First-principles data

1. CuGaSiSe4 [Ama2]: B1WC (remark: doubtful: it includes the strain energy of another functional's geometry) energy relative to the I-4 order 51.90 meV/atom